Simulation summary

Compound; Symmetry; Case; Theory; Remark; Result
Bi5Nb2O12; C2/m, #12; -; hybrid DFT (HSE06); -; calculated minimum direct band gap 1.75 eV
SrCuNiF6; C2, #5; -; r2SCAN+U; -; calculated minimum direct band gap 2.75 eV
CsErS2; P63/mmc; -; r2SCAN+rVV10; 4f levels left out; calculated minimum direct band gap 3.17 eV
InAlO3; R-3; -; hybrid DFT (HSE06); -; "calculated minimum direct band gap 4.54 eV; calculated band-gap energy (incl. SOC) 4.34 eV"
orthorhombic BaZn2As2; -; -; DFT (PBE); -; calculated minimum direct band gap 0.31 eV
FrMgSb; P4/nmm; -; hybrid DFT (HSE06); -; "calculated minimum direct band gap 1.41 eV; calculated band-gap energy (incl. SOC) 1.09 eV; calculated smallest same-k valence-to-conduction gap with SOC 1.16 eV"
Na2Cd(SeO4)2·2H2O; P21/c; -; DFT (r2SCAN); -; calculated minimum direct band gap 3.97 eV
silver titanyl phosphate; C2/c, #15; -; hybrid DFT (HSE06); -; "calculated minimum direct band gap 3.12 eV; calculated band-gap energy (incl. SOC) 3.01 eV"
LiAc3Ti2O9; P-3m1, #164; -; DFT (r2SCAN); -; "calculated minimum direct band gap 3.39 eV; calculated band-gap energy (incl. SOC) 3.31 eV"
V3O7; P21; -; hybrid DFT (HSE06); -; calculated minimum direct band gap 2.00 eV
Na2Ti(PO4)2; P-3, #147; -; hybrid DFT (HSE06); -; "calculated minimum direct band gap 4.72 eV; calculated band-gap energy (incl. SOC) 4.64 eV"
FeRu2(CO)6Cl6·8H2O; P-1, #2; -; hybrid DFT (HSE06); -; calculated minimum direct band gap 2.78 eV
KLi2TlF6; R3; -; hybrid DFT (HSE06); -; "calculated minimum direct band gap 4.95 eV; calculated band-gap energy (incl. SOC) 4.91 eV; calculated smallest same-k valence-to-conduction gap with SOC 4.94 eV"
NaAg2SeCl8; P2/m, #10; -; r2SCAN+rVV10; -; calculated minimum direct band gap 0.26 eV
Pt2VS6; P-1, #2; -; hybrid DFT (HSE06); -; "calculated minimum direct band gap 0.98 eV; calculated band-gap energy (incl. SOC) 0.92 eV"
tetratitanium heptaoxide; P1, #1; -; r2SCAN+U; -; calculated minimum direct band gap 0.72 eV
CuPO4; C2/c, #15; -; hybrid DFT (HSE06); -; "calculated minimum direct band gap 2.24 eV; calculated band-gap energy (incl. SOC) 2.24 eV"
monostrontium ruthenate; Cmcm, #63; -; DFT (r2SCAN); -; calculated minimum direct band gap 0.55 eV
Na3NpO4; Fmmm, #69; -; hybrid DFT (HSE06); -; calculated minimum direct band gap 3.22 eV
iron trigallide; P4_2/mnm, #136; geometry optimized with r2SCAN; r2SCANh; -; calculated minimum direct band gap 1.52 eV
Na6CoBr8; R-3m, #166; -; hybrid DFT (HSE06); -; calculated minimum direct band gap 4.00 eV
ErInSnCl6; P312, #149; -; r2SCAN+rVV10; 4f levels left out; "calculated minimum direct band gap 3.53 eV; calculated band-gap energy (incl. SOC) 3.38 eV; calculated smallest same-k valence-to-conduction gap with SOC 3.47 eV"
scheelite-type silver(I) perrhenate; -; -; hybrid DFT (HSE06); -; calculated minimum direct band gap 3.74 eV
TmNpO4; R-3m, #166; -; DFT (r2SCAN); 4f levels left out; calculated minimum direct band gap 0.82 eV